Calculated properties

crystal  symmetry  system  theory  remark  result
TaAu3Te4  P-43m  temperature: 300  r2SCAN+rVV10  -  lattice thermal conductivity in its best direction at 300 K by the Boltzmann equation in r2SCAN 1.84 W/(m K); mean lattice thermal conductivity with one isotope of each element at 300 K by the Boltzmann equation in r2SCAN 1.85 W/(m K); share of the heat-carrying phonons' scattering that is by four-phonon collisions at 300 K by the Boltzmann equation in r2SCAN 20.4 %; free path beyond which half of the heat is carried at 300 K by the Boltzmann equation in r2SCAN 91.5 nm; lattice thermal conductivity along a at 300 K by the Boltzmann equation in r2SCAN 1.84 W/(m K); lattice thermal conductivity along b at 300 K by the Boltzmann equation in r2SCAN 1.84 W/(m K)
VSbS4  C2/m  -  r2SCAN+rVV10  -  energy above hull 23 meV/atom; cohesive energy 3.99 eV/atom; density 3.94 g/cm³; formation energy with spin-orbit coupling -0.644 eV/atom
ZrLa2CaO6  R3  -  r2SCAN  -  lattice constant a 5.932 Å; lattice constant c 14.76 Å; density 5.594 g/cm³; mean distance to the nearest neighbour 2.181 Å
Ga2Ca3P4  C2/c  magnesium atom occupying a gallium lattice site  r2SCAN with HSE06 band edges  -  transition level above valence band (0/-1) 0.01 eV; transition level below conduction band (0/-1) 1.67 eV
Ag3Sn(001) [Pmmn] deposited on Zr5Te4(110) [I4/m]  -  -  r2SCAN+rVV10  -  work of separation 1.07 J/m²; shortest distance across 2.94 Å; contact potential 0.77 eV
ThSn2F8  C2/m  -  r2SCAN+rVV10  -  electron mass within layers 0.94 m_e; electron density of states mass 1.6 m_e; effective density of conduction states at 300 K 4.8e+19 per cm³; distance to the next conduction band 0.33 eV; hole mass 4.5 m_e; hole mass within layers 4.0 m_e
Zr5MoRu4  P4/mmm  -  r2SCAN  -  resistivity times mean free path along worst axis 28.2 ×10⁻¹⁶ Ω m²
GaCsSe3  Cc  -  HSE06  -  lattice constant a 8.471 Å; lattice constant b 13.18 Å; lattice constant c 6.962 Å; density 4.129 g/cm³; mean distance to the nearest neighbour 2.647 Å; β of the conventional cell 114.5 °
PdMoZr6  I4/mmm  -  r2SCAN  -  bulk modulus 112 GPa
Al2BiSe4  P4/nnc  conduction electrons  HSE06 + SOC  -  highest power factor over relaxation time (300 K) 7.1 ×10¹⁰ W/(m K² s); highest power factor over relaxation time (600 K) 8.1 ×10¹⁰ W/(m K² s); highest power factor over relaxation time (900 K) 6.9 ×10¹⁰ W/(m K² s)
double perovskite TaNdSr2O6  -  at a temperature of 300 K  r2SCAN  -  frequency below which heat is carried in 100 nm grains (50%) 66 cm-1; frequency below which heat is carried in 100 nm grains (90%) 291 cm-1
Zn5Pd6Sc  Cmmm  -  r2SCAN  -  states at the Fermi level per eV per atom of its element (Sc 3d) 0.59; states at the Fermi level per eV per atom of its element (Pd 4d) 0.11; states at the Fermi level per eV per atom of its element (Zn 3d) 0.007
amorphous Ge5Sb27Se68  -  -  r2SCAN+rVV10  a learned potential made the glass; its conductivities tend to be high  Cahill-Pohl minimum thermal conductivity at 300 K 0.27 W/(m K); Cahill-Pohl minimum thermal conductivity at high temperature 0.27 W/(m K); longitudinal speed of sound 2.25 km/s; transverse speed of sound 1.23 km/s
H6SeSBr2  R3m  under biaxial strain of +1% in the (0001) plane  LDA  -  electron effective mass 0.31 electron masses
SrBa2TeO6  R-3  conduction electrons  r2SCAN + SOC  -  Seebeck coefficient at 300 K (doping 1e+18 per cm³) -399 μV/K; Seebeck coefficient at 300 K (doping 1e+19 per cm³) -209 μV/K; Seebeck coefficient at 300 K (doping 1e+20 per cm³) -67 μV/K; Seebeck coefficient at 300 K (doping 1e+21 per cm³) -41 μV/K
CrTaO4  P2/c  -  r2SCAN+U shifted to the HSE06 gap  -  onset of direct absorption at 1 per μm 4.18 eV; calculated onset above band gap 0.22 eV; onset of direct absorption at 10 per μm 4.75 eV; direct absorption at 589 nm 0.00 per μm; efficiency of an ideal solar cell 0.5 μm thick by direct absorption 0.0 %
K3AlF6  Fm-3m  (100) surface  r2SCAN+rVV10  perhaps lowered by a distortion  surface energy 0.53 J/m²
Al2Sr2O5  Ima2  titanium atom occupying an aluminum lattice site, 4a (0, 0, 0.5)  r2SCAN with HSE06 band edges  further charges may be stable  unpaired electrons (charge +1) 0.00; unpaired electrons (charge 0) 1
Y3MgPt8  R3m  -  r2SCAN  -  absorption of a small sphere in water (400 to 700 nm) 14 μm²/μm³; absorption of a small sphere in water (700 to 1350 nm) 5.9 μm²/μm³
sodium hydrogen phosphoramidate  P63  vacancy on the sodium sublattice  r2SCAN with HSE06 band edges  further charges may be stable  zero phonon line (electron capture at charge 0) 5.22 eV; relaxation energy (electron capture at charge 0) 1.48 eV; mean phonon energy (electron capture at charge 0) 112 meV; lower bound on the Huang Rhys factor (electron capture at charge 0) 13.2; classical barrier to nonradiative capture (electron capture at charge 0) 2.37 eV; emission peak if radiative (electron capture at charge 0) 3.74 eV
C5H5CdIN6O  P21/c  -  r2SCAN+rVV10  -  nearest neighbours (O–H) 0.97 Å; nearest neighbours (C–H) 1.08 Å; nearest neighbours (N–N) 1.31 Å; nearest neighbours (C–N) 1.33 Å; nearest neighbours (Cd–N) 2.30 Å; nearest neighbours (H–I) 2.59 Å
MnInBr3  Pnma  -  r2SCAN+U+rVV10  -  energy above hull 0.0 meV/atom; density 4.81 g/cm³
Mn6AlGe  P4/mmm  -  r2SCAN  -  calculated band gap 0.00 eV
Cd4As2I3  Pa-3  -  MS2  -  formation energy -0.31 eV per atom
NbRh/diamond(001) interface  -  -  r2SCAN with HSE06 band edges  this method failed its lab check  electron barrier 4.07 eV; hole barrier 1.23 eV
La2AsSe  R-3m  -  r2SCAN  -  lattice constant a 4.350 Å; lattice constant c 21.35 Å; density 6.147 g/cm³; mean distance to the nearest neighbour 3.059 Å
211 MAX phase vanadium aluminium carbide  -  under biaxial strain of -0.5% in the (11-20) plane  HSE06  -  lowest optical phonon at the zone centre (negative if imaginary) 116.9 cm⁻¹
divanadium trioxide  P1  -  r2SCAN+U shifted to the HSE06 gap  -  refractive index at long wavelengths 2.35; electronic permittivity 5.52; refractive index at 589 nm 2.54; birefringence at long wavelengths 0.216; birefringence at 589 nm 0.257; onset of direct absorption at 1 per μm 2.54 eV
Ra3SiO5  I4/mcm  -  r2SCAN shifted to the HSE06 gap  -  refractive index at long wavelengths 1.87; electronic permittivity 3.51; refractive index at 589 nm 1.90; birefringence at long wavelengths 0.004; birefringence at 589 nm 0.005; Abbe number 46
Zn3AgF8  Cm  -  r2SCAN  -  elastic constant (C46) 3.2 GPa
zirconium(IV) fluoride  Ccce  2D slab, 1 monolayer  r2SCAN+D3(BJ)-ATM  -  cleavage energy 0.19 J/m²
Al2GaSb3  R3  -  r2SCAN  -  formation energy -0.25 eV per atom